{"compound": "mullite-type Bi2Fe4O9", "method": "derived from the RPA on the spins' coupling (on r2SCAN+U's orbitals)", "magnitude of the RPA energy difference between FM and the most stable non-FM spin configuration [meV per magnetic atom]": 191}